DFT results

formula & space group & case & method & net magnetization [μ_B/atom] \\
\hline
Al₄Rh₂O₉ & P6₃/mmc, hexagonal & - & HSE06 & 0.0 \\
Na₂AuP & Cmcm, orthorhombic & - & HSE06 & 0.0 \\
SrWN3 & C2/m & - & r2SCAN & 0.0 \\
RbCoCl₃ & P6₃/mmc, hexagonal & - & r2SCAN+U+rVV10 & 0.0 \\
CaTiSb & P4/nmm, tetragonal & - & r2SCAN & 0.0 \\
LiMnInCl₆ & P4₂nm, tetragonal & - & r2SCAN+U & 0.0 \\
RbCoBiCl₆ (112̄0) & P312, trigonal & thickness t = 13.4 Å & r2SCAN+rVV10 & 0.3 \\
Mn2Ru5 & C2/c & - & r2SCAN & 0.0 \\
KTl₂TiCl₆ & P1̄, triclinic & - & r2SCAN+U+rVV10 & 0.1 \\
Zr3AsTe3 & P21/m & - & r2SCAN+rVV10 & 0.0 \\
W2IrB2 & Immm & - & r2SCAN & 0.0 \\
Tl₃Mn₂Cl₇ & I4/mmm, tetragonal & - & r2SCAN+U+rVV10 & 0.0 \\